At the r2SCAN+rVV10 level, CaInPuBr₆ (space group P3̄1c, #163) shows an electron band mass of 50.00 m0. According to DFT (r2SCAN), BaAu₁₂Ga₆ (space group R3̄m, #166) has a volume-specific absorption cross-section σ_abs/V of a small sphere in H₂O (400–700 nm) of 19 μm²/μm³ and a volume-specific absorption cross-section σ_abs/V of a small sphere in H₂O (700–1350 nm) of 2.7 μm²/μm³. According to r2SCAN+rVV10, CsHfCl5 (space group Immm) has an electron band mass of 1.40 m0. According to WC, LaCuTe (space group P4/nmm, #129) has an electronic density of states near the Fermi level (within about 0.2 eV) of 0.190 states/eV per atom.